DFT-r2SCAN run on tetragonal lanthanum molybdenum ruthenium phosphide (LaMoRuP2) in I-4m2, #119 finished: Vzz at the La nucleus = -11.0 ×10²¹ V/m², quadrupole asymmetry parameter for lanthanum = 0.00, magnitude of the La quadrupole coupling constant = 54.9 MHz, highest-frequency La NQR line = 11.8 MHz, Vzz at the Mo nucleus = 9.73 ×10²¹ V/m², quadrupole asymmetry parameter for molybdenum = 0.00
r2SCAN+rVV10 run on monoclinic Tl4TeSe4 in C2/m, #12 finished: Vzz at the Te nucleus = 5.19 ×10²¹ V/m², quadrupole asymmetry parameter for tellurium = 0.09
DFT-r2SCAN run on orthorhombic cerium rhenium carbide (Ce2ReC2) in Pnma, #62 finished: Vzz at the Re nucleus = -44.1 ×10²¹ V/m², quadrupole asymmetry parameter for rhenium = 0.91, magnitude of the Re quadrupole coupling constant = 2069 MHz, highest-frequency Re NQR line = 555 MHz
r2SCAN+rVV10 run on orthorhombic CuTl2GeBr5 in Cmc21, #36 finished: Vzz at the Cu nucleus = 3.06 ×10²¹ V/m², quadrupole asymmetry parameter for copper = 0.01, magnitude of the Cu quadrupole coupling constant = 16.3 MHz, highest-frequency Cu NQR line = 8.13 MHz, Vzz at the Ge nucleus = -4.53 ×10²¹ V/m², quadrupole asymmetry parameter for germanium = 0.18
r2SCAN+rVV10 run on trigonal La2NF2 in P-3m1, #164 finished: Vzz at the La nucleus = -0.31 ×10²¹ V/m², quadrupole asymmetry parameter for lanthanum = 0.00, magnitude of the La quadrupole coupling constant = 1.54 MHz, highest-frequency La NQR line = 0.331 MHz, Vzz at the N nucleus = 0.12 ×10²¹ V/m², quadrupole asymmetry parameter for nitrogen = 0.00
r2SCAN+U run on monoclinic magnesium manganese oxide (Mg5MnO6) in C2/m, #12 finished: Vzz at the Mn nucleus = 0.58 ×10²¹ V/m², quadrupole asymmetry parameter for manganese = 0.45, magnitude of the Mn quadrupole coupling constant = 4.63 MHz, highest-frequency Mn NQR line = 1.34 MHz
r2SCAN+U run on triclinic VCaP2O7 in P-1, #2 finished: Vzz at the Ca nucleus = 3.31 ×10²¹ V/m², quadrupole asymmetry parameter for calcium = 0.44, magnitude of the Ca quadrupole coupling constant = 3.27 MHz, highest-frequency Ca NQR line = 0.686 MHz, Vzz at the V nucleus = -0.96 ×10²¹ V/m², quadrupole asymmetry parameter for vanadium = 0.43
DFT-r2SCAN run on tetragonal La-Au-Zn-Ga compound La2Au4ZnGa3 in P-4m2, #115 finished: Vzz at the La nucleus = 4.65 ×10²¹ V/m², quadrupole asymmetry parameter for lanthanum = 0.03, magnitude of the La quadrupole coupling constant = 23.2 MHz, highest-frequency La NQR line = 4.96 MHz, Vzz at the Zn nucleus = -0.29 ×10²¹ V/m², quadrupole asymmetry parameter for zinc = 0.00